First-principles data

CaIrF6·2H2O in P21/c by r²SCAN → Curie–Weiss temperature -0.24 K
In<sub>2</sub>TeO<sub>6</sub> in P321, hydrogen interstitial (H<sub>i</sub>), in the growth that favours it most by r²SCAN with HSE06 band edges → defect formation energy at mid-gap -0.80 eV
YScCo2Ge2 in P-3m1 by r²SCAN → DOS at the Fermi level 0.36 per eV per atom
NiCaO<sub>3</sub> in P6<sub>3</sub>mc by r²SCAN → powder d<sub>eff</sub> 6.20 pm/V, max. d<sub>SHG</sub> (all polarizations parallel) 14.7 pm/V, Miller's ratio 0.051 pm/V
La3Sn in Pm-3m, (110) surface, ending in half a plane of La over LaSn by r²SCAN → isotropic surface stress f (tensile positive) 0.5 N/m
Sr2LaCu9 in R-3m by r²SCAN → DOS at the Fermi level 0.54 per eV per atom
NbGaSr<sub>2</sub>O<sub>6</sub> in I4/m, mobile electrons by HSE06 + SOC → (S²σ/τ)_max at room temperature 23 ×10¹⁰ W/(m K² s), (S²σ/τ)_max at T = 600 K 50 ×10¹⁰ W/(m K² s), (S²σ/τ)_max at T = 900 K 60 ×10¹⁰ W/(m K² s)
Ge (110) (Fd-3m) grown on ZnSe (110) (F-43m) by r²SCAN+rVV10 (remark: this method missed its lab check) → conduction-band offset (Ge minus ZnSe) -0.05 eV; vs experiment: the interface of Ge with ZnSe: conduction band offset = 0.51 eV (in size, average value, amorphous and crystalline Ge, photoemission)
ScLiK<sub>2</sub>Cl<sub>6</sub>(100) in I4/m, 6.9 Å film by HSE06 → calculated E<sub>g</sub>^dir 5.647 eV
Sn<sub>6</sub>Ru<sub>4</sub>Sc in I-42m by r²SCAN → ρλ along the worst axis 40.9 ×10⁻¹⁶ Ω m²
TiRb<sub>2</sub>TeO<sub>6</sub> in R3 by r²SCAN → mean on-site interatomic force constant (IFC) for Rb 61 N/m, mean on-site interatomic force constant (IFC) for Ti 352 N/m, mean on-site interatomic force constant (IFC) for Te 688 N/m, mean on-site interatomic force constant (IFC) for O 214 N/m
Ga<sub>3</sub>Ir<sub>2</sub>Ru<sub>2</sub>Hf in R3m by r²SCAN+rVV10 → mean atomic volume 14.3 A^3/atom
Ga<sub>2</sub>ZnGeN<sub>4</sub> in I-42m, vacant gallium site (Va<sub>Ga</sub>), in equilibrium with the phases into which the crystal would decompose by r²SCAN with HSE06 band edges → formation energy at the VBM for charge state +3 4.96 eV, formation energy at the VBM for charge state +2 5.37 eV, formation energy at the VBM for charge state 0 6.79 eV, formation energy at the VBM for charge state -1 8.34 eV, formation energy at the VBM for charge state -2 10.24 eV, formation energy at the VBM for charge state -3 12.65 eV
GaAu<sub>3</sub>Sr in P6<sub>3</sub>/mmc by r²SCAN → bulk modulus K 76 GPa
Ti<sub>2</sub>Pb<sub>3</sub>O<sub>7</sub> in I4/mmm, mobile electrons by r²SCAN + SOC → (S²σ/τ)_max at room temperature 11 ×10¹⁰ W/(m K² s), (S²σ/τ)_max at T = 600 K 21 ×10¹⁰ W/(m K² s), (S²σ/τ)_max at T = 900 K 32 ×10¹⁰ W/(m K² s)
AlB2-type ScB2 in P6/mmm by r²SCAN → clean-limit London penetration depth (r2SCAN, with any spin-orbit correction) 41 nm, intrinsic coherence length ξ<sub>0</sub> (r²SCAN, SOC-corrected where applicable) 6564 nm, λ⟨ω²⟩ (r2SCAN, with any SOC correction) 1171 meV², logarithmic average phonon frequency ω<sub>log</sub> in r2SCAN, including any spin-orbit correction 53.6 meV